Simulation summary

Compound  Symmetry  Case  Method  ZPL energy for hole capture by the 0 charge state [eV]  Relaxation energy for hole capture in charge state 0 [eV]  Average vibrational quantum for hole capture by a center of charge 0 [meV]  Lower bound to the Huang-Rhys S factor for hole capture at a centre in charge state 0  Classical nonradiative hole-trapping barrier (defect charge 0 before capture) [eV]  Vertical emission energy for radiative hole capture by the 0 state [eV]
tetragonal CsNaTe (cesium sodium telluride)  P4/nmm, no. 129  F-on-Te substitution  r²SCAN+rVV10 with HSE06 band edges  2.10  0.46  21  21.6  1.46  1.64